formula  space group  case  method  remark  result
Ca$_2$HfZrO$_6$  P2$_1$/c  holes in the valence band  HSE06 + spin-orbit coupling  -  absolute Seebeck coefficient S(T = 300 K) at doping level N = 1e+18 cm⁻³ 596 uV/K; absolute Seebeck coefficient S(T = 300 K) at doping level N = 1e+19 cm⁻³ 400 uV/K; absolute Seebeck coefficient S(T = 300 K) at doping level N = 1e+20 cm⁻³ 220 uV/K; absolute Seebeck coefficient S(T = 300 K) at doping level N = 1e+21 cm⁻³ 97 uV/K
BaSrAg$_2$Se$_2$F$_2$  P4mm  holes in the valence band  HSE06 + spin-orbit coupling  -  absolute Seebeck coefficient S(T = 300 K) at doping level N = 1e+18 cm⁻³ 521 uV/K; absolute Seebeck coefficient S(T = 300 K) at doping level N = 1e+19 cm⁻³ 324 uV/K; absolute Seebeck coefficient S(T = 300 K) at doping level N = 1e+20 cm⁻³ 142 uV/K; absolute Seebeck coefficient S(T = 300 K) at doping level N = 1e+21 cm⁻³ 56 uV/K
half-Heusler ErAuSn  F-43m  holes in the valence band  r2SCAN + spin-orbit coupling  The undoped crystal's own electrons and holes change the coefficient by 10 μV/K or more up to 10²⁰ per cm³ at 300 K, up to 10²⁰ at 600 K and up to 10²⁰ at 900 K, and the second set's often at heavier doping and lower temperature too. Those values, of which some even have their sign reversed, hang on the overlap, and on giving electrons and holes the same relaxation time. r2SCAN can close a real gap. In the DFT code and without spin-orbit coupling, HSE06 gives these bands a gap of 0.20 eV  absolute Seebeck coefficient S(T = 300 K) at doping level N = 1e+18 cm⁻³ -36 uV/K; absolute Seebeck coefficient S(T = 300 K) at doping level N = 1e+19 cm⁻³ -24 uV/K; absolute Seebeck coefficient S(T = 300 K) at doping level N = 1e+20 cm⁻³ 59 uV/K; absolute Seebeck coefficient S(T = 300 K) at doping level N = 1e+21 cm⁻³ 23 uV/K
Hg$_3$BeS$_4$  I-42m  electron transport  HSE06 + spin-orbit coupling  -  absolute Seebeck coefficient S(T = 300 K) at doping level N = 1e+18 cm⁻³ -246 uV/K; absolute Seebeck coefficient S(T = 300 K) at doping level N = 1e+19 cm⁻³ -90 uV/K; absolute Seebeck coefficient S(T = 300 K) at doping level N = 1e+20 cm⁻³ -25 uV/K
PdV2O6  C2/c  electrons  r2SCAN + spin-orbit coupling  The undoped crystal's own electrons and holes change the coefficient by 10 μV/K or more up to 10¹⁸ per cm³ at 600 K and up to 10¹⁹ at 900 K, and the second set's often at heavier doping and lower temperature too. Those values, of which some even have their sign reversed, hang on the gap, and on giving electrons and holes the same relaxation time. r2SCAN usually makes a gap too narrow. HSE06 gives these bands a gap of 1.99 eV  absolute Seebeck coefficient S(T = 300 K) at doping level N = 1e+18 cm⁻³ -602 uV/K; absolute Seebeck coefficient S(T = 300 K) at doping level N = 1e+19 cm⁻³ -405 uV/K; absolute Seebeck coefficient S(T = 300 K) at doping level N = 1e+20 cm⁻³ -223 uV/K; absolute Seebeck coefficient S(T = 300 K) at doping level N = 1e+21 cm⁻³ -97 uV/K
Ag$_2$ZnSiTe$_4$  I-42m  electron transport  r2SCAN + spin-orbit coupling  The undoped crystal's own electrons and holes change the coefficient by 10 μV/K or more up to 10¹⁸ per cm³ at 600 K and up to 10¹⁹ at 900 K, and the second set's often at heavier doping and lower temperature too. Those values hang on the gap, and on giving electrons and holes the same relaxation time. r2SCAN usually makes a gap too narrow. HSE06 gives these bands a gap of 0.75 eV  absolute Seebeck coefficient S(T = 300 K) at doping level N = 1e+18 cm⁻³ -218 uV/K; absolute Seebeck coefficient S(T = 300 K) at doping level N = 1e+19 cm⁻³ -125 uV/K; absolute Seebeck coefficient S(T = 300 K) at doping level N = 1e+20 cm⁻³ -64 uV/K
Mg$_3$ZnO$_4$  Pmmm  electron transport  HSE06 + spin-orbit coupling  -  absolute Seebeck coefficient S(T = 300 K) at doping level N = 1e+18 cm⁻³ -352 uV/K; absolute Seebeck coefficient S(T = 300 K) at doping level N = 1e+19 cm⁻³ -167 uV/K; absolute Seebeck coefficient S(T = 300 K) at doping level N = 1e+20 cm⁻³ -47 uV/K
InAsSe$_3$  Cmc2$_1$  holes in the valence band  HSE06 + spin-orbit coupling  -  absolute Seebeck coefficient S(T = 300 K) at doping level N = 1e+18 cm⁻³ 469 uV/K; absolute Seebeck coefficient S(T = 300 K) at doping level N = 1e+19 cm⁻³ 279 uV/K; absolute Seebeck coefficient S(T = 300 K) at doping level N = 1e+20 cm⁻³ 152 uV/K; absolute Seebeck coefficient S(T = 300 K) at doping level N = 1e+21 cm⁻³ 61 uV/K
Sr2YNbO6  P21/c  electrons  HSE06 + spin-orbit coupling  -  absolute Seebeck coefficient S(T = 300 K) at doping level N = 1e+18 cm⁻³ -498 uV/K; absolute Seebeck coefficient S(T = 300 K) at doping level N = 1e+19 cm⁻³ -306 uV/K; absolute Seebeck coefficient S(T = 300 K) at doping level N = 1e+20 cm⁻³ -167 uV/K; absolute Seebeck coefficient S(T = 300 K) at doping level N = 1e+21 cm⁻³ -97 uV/K
Ru2SbAs3  Pm  holes  r2SCAN + spin-orbit coupling  The undoped crystal's own electrons and holes change the coefficient by 10 μV/K or more up to 10¹⁹ per cm³ at 600 K and up to 10²⁰ at 900 K, and the second set's often at heavier doping and lower temperature too. Those values hang on the gap, and on giving electrons and holes the same relaxation time. r2SCAN usually makes a gap too narrow. HSE06 gives these bands a gap of 0.64 eV  absolute Seebeck coefficient S(T = 300 K) at doping level N = 1e+18 cm⁻³ 527 uV/K; absolute Seebeck coefficient S(T = 300 K) at doping level N = 1e+19 cm⁻³ 343 uV/K; absolute Seebeck coefficient S(T = 300 K) at doping level N = 1e+20 cm⁻³ 178 uV/K; absolute Seebeck coefficient S(T = 300 K) at doping level N = 1e+21 cm⁻³ 63 uV/K
Bi$_3$AsTe$_3$  P2$_1$/m  electron transport  r2SCAN + spin-orbit coupling  The undoped crystal's own electrons and holes change the coefficient by 10 μV/K or more up to 10²⁰ per cm³ at 300 K, up to 10²⁰ at 600 K and up to 10²⁰ at 900 K, and the second set's often at heavier doping and lower temperature too. Those values hang on the overlap, and on giving electrons and holes the same relaxation time. r2SCAN can close a real gap. HSE06 gives these bands no gap  absolute Seebeck coefficient S(T = 300 K) at doping level N = 1e+18 cm⁻³ -66 uV/K; absolute Seebeck coefficient S(T = 300 K) at doping level N = 1e+19 cm⁻³ -69 uV/K; absolute Seebeck coefficient S(T = 300 K) at doping level N = 1e+20 cm⁻³ -86 uV/K; absolute Seebeck coefficient S(T = 300 K) at doping level N = 1e+21 cm⁻³ -45 uV/K
Hg2GeSe4  I-4  holes  HSE06 + spin-orbit coupling  -  absolute Seebeck coefficient S(T = 300 K) at doping level N = 1e+18 cm⁻³ 451 uV/K; absolute Seebeck coefficient S(T = 300 K) at doping level N = 1e+19 cm⁻³ 270 uV/K; absolute Seebeck coefficient S(T = 300 K) at doping level N = 1e+20 cm⁻³ 131 uV/K; absolute Seebeck coefficient S(T = 300 K) at doping level N = 1e+21 cm⁻³ 57 uV/K
cubic RbPbF$_3$  -  electron transport  r2SCAN + spin-orbit coupling  -  absolute Seebeck coefficient S(T = 300 K) at doping level N = 1e+18 cm⁻³ -382 uV/K; absolute Seebeck coefficient S(T = 300 K) at doping level N = 1e+19 cm⁻³ -194 uV/K; absolute Seebeck coefficient S(T = 300 K) at doping level N = 1e+20 cm⁻³ -61 uV/K
CaB$_2$S$_3$O$_{13}$  P2$_1$/m  electron transport  r2SCAN + spin-orbit coupling  -  absolute Seebeck coefficient S(T = 300 K) at doping level N = 1e+18 cm⁻³ -433 uV/K; absolute Seebeck coefficient S(T = 300 K) at doping level N = 1e+19 cm⁻³ -240 uV/K; absolute Seebeck coefficient S(T = 300 K) at doping level N = 1e+20 cm⁻³ -81 uV/K
SbO(AsO$_4$)  P2$_1$2$_1$2$_1$  electron transport  HSE06 + spin-orbit coupling  -  absolute Seebeck coefficient S(T = 300 K) at doping level N = 1e+18 cm⁻³ -379 uV/K; absolute Seebeck coefficient S(T = 300 K) at doping level N = 1e+19 cm⁻³ -191 uV/K; absolute Seebeck coefficient S(T = 300 K) at doping level N = 1e+20 cm⁻³ -57 uV/K
CsPrS$_2$  R-3m  electron transport  r2SCAN + spin-orbit coupling  -  absolute Seebeck coefficient S(T = 300 K) at doping level N = 1e+18 cm⁻³ -522 uV/K; absolute Seebeck coefficient S(T = 300 K) at doping level N = 1e+19 cm⁻³ -326 uV/K; absolute Seebeck coefficient S(T = 300 K) at doping level N = 1e+20 cm⁻³ -146 uV/K; absolute Seebeck coefficient S(T = 300 K) at doping level N = 1e+21 cm⁻³ -39 uV/K
YBi2O4F  P4/mmm  electrons  HSE06 + spin-orbit coupling  -  absolute Seebeck coefficient S(T = 300 K) at doping level N = 1e+18 cm⁻³ -343 uV/K; absolute Seebeck coefficient S(T = 300 K) at doping level N = 1e+19 cm⁻³ -160 uV/K; absolute Seebeck coefficient S(T = 300 K) at doping level N = 1e+20 cm⁻³ -45 uV/K
Ag$_2$SiTe$_3$  Cmc2$_1$  holes in the valence band  r2SCAN + spin-orbit coupling  The undoped crystal's own electrons and holes change the coefficient by 10 μV/K or more up to 10¹⁹ per cm³ at 900 K, and the second set's often at heavier doping and lower temperature too. Those values hang on the gap, and on giving electrons and holes the same relaxation time. r2SCAN usually makes a gap too narrow. HSE06 gives these bands a gap of 1.12 eV  absolute Seebeck coefficient S(T = 300 K) at doping level N = 1e+18 cm⁻³ 448 uV/K; absolute Seebeck coefficient S(T = 300 K) at doping level N = 1e+19 cm⁻³ 263 uV/K; absolute Seebeck coefficient S(T = 300 K) at doping level N = 1e+20 cm⁻³ 130 uV/K; absolute Seebeck coefficient S(T = 300 K) at doping level N = 1e+21 cm⁻³ 41 uV/K
K$_2$PtBr$_4$  P4/mmm  electron transport  r2SCAN + spin-orbit coupling  -  absolute Seebeck coefficient S(T = 300 K) at doping level N = 1e+18 cm⁻³ -507 uV/K; absolute Seebeck coefficient S(T = 300 K) at doping level N = 1e+19 cm⁻³ -312 uV/K; absolute Seebeck coefficient S(T = 300 K) at doping level N = 1e+20 cm⁻³ -137 uV/K; absolute Seebeck coefficient S(T = 300 K) at doping level N = 1e+21 cm⁻³ -37 uV/K
Ca$_3$(BO$_3$)As  P6$_3$/mmc  holes in the valence band  r2SCAN + spin-orbit coupling  -  absolute Seebeck coefficient S(T = 300 K) at doping level N = 1e+18 cm⁻³ 651 uV/K; absolute Seebeck coefficient S(T = 300 K) at doping level N = 1e+19 cm⁻³ 456 uV/K; absolute Seebeck coefficient S(T = 300 K) at doping level N = 1e+20 cm⁻³ 287 uV/K; absolute Seebeck coefficient S(T = 300 K) at doping level N = 1e+21 cm⁻³ 158 uV/K
As$_4$Se$_3$  R-3m  electron transport  r2SCAN + spin-orbit coupling  The undoped crystal's own electrons and holes change the coefficient by 10 μV/K or more up to 10¹⁹ per cm³ at 300 K, up to 10²⁰ at 600 K and up to 10²⁰ at 900 K, and the second set's often at heavier doping and lower temperature too. Those values hang on the gap, and on giving electrons and holes the same relaxation time. r2SCAN usually makes a gap too narrow. HSE06 gives these bands a gap of 0.14 eV  absolute Seebeck coefficient S(T = 300 K) at doping level N = 1e+18 cm⁻³ -17 uV/K; absolute Seebeck coefficient S(T = 300 K) at doping level N = 1e+19 cm⁻³ -208 uV/K; absolute Seebeck coefficient S(T = 300 K) at doping level N = 1e+20 cm⁻³ -150 uV/K; absolute Seebeck coefficient S(T = 300 K) at doping level N = 1e+21 cm⁻³ -38 uV/K
Mg7Si8O22(O2)  C2/m  holes  HSE06 + spin-orbit coupling  The holes are so heavy that they may hop rather than move in bands, which the calculation assumes  absolute Seebeck coefficient S(T = 300 K) at doping level N = 1e+18 cm⁻³ 724 uV/K; absolute Seebeck coefficient S(T = 300 K) at doping level N = 1e+19 cm⁻³ 525 uV/K; absolute Seebeck coefficient S(T = 300 K) at doping level N = 1e+20 cm⁻³ 325 uV/K; absolute Seebeck coefficient S(T = 300 K) at doping level N = 1e+21 cm⁻³ 107 uV/K
CaTa2O3(PO4)2  C2/c  electrons  HSE06 + spin-orbit coupling  -  absolute Seebeck coefficient S(T = 300 K) at doping level N = 1e+18 cm⁻³ -671 uV/K; absolute Seebeck coefficient S(T = 300 K) at doping level N = 1e+19 cm⁻³ -473 uV/K; absolute Seebeck coefficient S(T = 300 K) at doping level N = 1e+20 cm⁻³ -277 uV/K; absolute Seebeck coefficient S(T = 300 K) at doping level N = 1e+21 cm⁻³ -93 uV/K
Rb$_2$SnO$_2$  P2$_1$2$_1$2$_1$  electron transport  r2SCAN + spin-orbit coupling  -  absolute Seebeck coefficient S(T = 300 K) at doping level N = 1e+18 cm⁻³ -566 uV/K; absolute Seebeck coefficient S(T = 300 K) at doping level N = 1e+19 cm⁻³ -370 uV/K; absolute Seebeck coefficient S(T = 300 K) at doping level N = 1e+20 cm⁻³ -192 uV/K; absolute Seebeck coefficient S(T = 300 K) at doping level N = 1e+21 cm⁻³ -78 uV/K
AgGe2As3  Cc  electrons  HSE06 + spin-orbit coupling  -  absolute Seebeck coefficient S(T = 300 K) at doping level N = 1e+18 cm⁻³ 31 uV/K; absolute Seebeck coefficient S(T = 300 K) at doping level N = 1e+19 cm⁻³ 9 uV/K; absolute Seebeck coefficient S(T = 300 K) at doping level N = 1e+20 cm⁻³ -56 uV/K
B20 RhGe  -  electron transport  r2SCAN + spin-orbit coupling  The undoped crystal's own electrons and holes change the coefficient by 10 μV/K or more up to 10²¹ per cm³ at 300 K, up to 10²¹ at 600 K and up to 10²¹ at 900 K, and the second set's often at heavier doping and lower temperature too. Those values, of which some even have their sign reversed, hang on the overlap, and on giving electrons and holes the same relaxation time. HSE06 gives these bands no gap  absolute Seebeck coefficient S(T = 300 K) at doping level N = 1e+18 cm⁻³ 19 uV/K; absolute Seebeck coefficient S(T = 300 K) at doping level N = 1e+19 cm⁻³ 19 uV/K; absolute Seebeck coefficient S(T = 300 K) at doping level N = 1e+20 cm⁻³ 16 uV/K; absolute Seebeck coefficient S(T = 300 K) at doping level N = 1e+21 cm⁻³ -13 uV/K
Na$_2$ZrSe$_3$  C2/m  holes in the valence band  r2SCAN + spin-orbit coupling  -  absolute Seebeck coefficient S(T = 300 K) at doping level N = 1e+18 cm⁻³ 468 uV/K; absolute Seebeck coefficient S(T = 300 K) at doping level N = 1e+19 cm⁻³ 276 uV/K; absolute Seebeck coefficient S(T = 300 K) at doping level N = 1e+20 cm⁻³ 122 uV/K; absolute Seebeck coefficient S(T = 300 K) at doping level N = 1e+21 cm⁻³ 51 uV/K
pyrochlore Sn$_2$Ta$_2$O$_7$  -  holes in the valence band  r2SCAN + spin-orbit coupling  The undoped crystal's own electrons and holes change the coefficient by 10 μV/K or more up to 10¹⁸ per cm³ at 900 K, and the second set's often at heavier doping and lower temperature too. Those values hang on the gap, and on giving electrons and holes the same relaxation time. r2SCAN usually makes a gap too narrow. HSE06 gives these bands a gap of 2.27 eV; The holes are so heavy that they may hop rather than move in bands, which the calculation assumes  absolute Seebeck coefficient S(T = 300 K) at doping level N = 1e+18 cm⁻³ 783 uV/K; absolute Seebeck coefficient S(T = 300 K) at doping level N = 1e+19 cm⁻³ 584 uV/K; absolute Seebeck coefficient S(T = 300 K) at doping level N = 1e+20 cm⁻³ 386 uV/K; absolute Seebeck coefficient S(T = 300 K) at doping level N = 1e+21 cm⁻³ 192 uV/K
Ba$_3$Sc$_4$O$_9$  R-3  electron transport  HSE06 + spin-orbit coupling  -  absolute Seebeck coefficient S(T = 300 K) at doping level N = 1e+18 cm⁻³ -700 uV/K; absolute Seebeck coefficient S(T = 300 K) at doping level N = 1e+19 cm⁻³ -501 uV/K; absolute Seebeck coefficient S(T = 300 K) at doping level N = 1e+20 cm⁻³ -304 uV/K; absolute Seebeck coefficient S(T = 300 K) at doping level N = 1e+21 cm⁻³ -118 uV/K
Bi$_3$ScS$_6$  P2$_1$/m  holes in the valence band  HSE06 + spin-orbit coupling  -  absolute Seebeck coefficient S(T = 300 K) at doping level N = 1e+18 cm⁻³ 508 uV/K; absolute Seebeck coefficient S(T = 300 K) at doping level N = 1e+19 cm⁻³ 312 uV/K; absolute Seebeck coefficient S(T = 300 K) at doping level N = 1e+20 cm⁻³ 134 uV/K; absolute Seebeck coefficient S(T = 300 K) at doping level N = 1e+21 cm⁻³ 46 uV/K
CdZn$_3$O$_4$  Pmn2$_1$  holes in the valence band  r2SCAN + spin-orbit coupling  The undoped crystal's own electrons and holes change the coefficient by 10 μV/K or more up to 10¹⁹ per cm³ at 900 K, and the second set's often at heavier doping and lower temperature too. Those values, of which some even have their sign reversed, hang on the gap, and on giving electrons and holes the same relaxation time. r2SCAN usually makes a gap too narrow. HSE06 gives these bands a gap of 1.98 eV  absolute Seebeck coefficient S(T = 300 K) at doping level N = 1e+18 cm⁻³ 623 uV/K; absolute Seebeck coefficient S(T = 300 K) at doping level N = 1e+19 cm⁻³ 426 uV/K; absolute Seebeck coefficient S(T = 300 K) at doping level N = 1e+20 cm⁻³ 240 uV/K; absolute Seebeck coefficient S(T = 300 K) at doping level N = 1e+21 cm⁻³ 96 uV/K
SbSBr  Pnma  holes in the valence band  HSE06 + spin-orbit coupling  -  absolute Seebeck coefficient S(T = 300 K) at doping level N = 1e+18 cm⁻³ 541 uV/K; absolute Seebeck coefficient S(T = 300 K) at doping level N = 1e+19 cm⁻³ 346 uV/K; absolute Seebeck coefficient S(T = 300 K) at doping level N = 1e+20 cm⁻³ 172 uV/K; absolute Seebeck coefficient S(T = 300 K) at doping level N = 1e+21 cm⁻³ 84 uV/K